| formula | space group | theory | remark | energy of mixing ΔE$_{mix}$ (reference states: AgTlSe$_2$ and AgTlTe$_2$, both in space group R$\bar{3}$m) [meV atom⁻¹] |
|---|---|---|---|---|
| Ag$_3$Tl$_3$TeSe$_5$ | Cm | r²SCAN+SOC | doubtful: it includes the strain energy of another functional's geometry | 4.132 |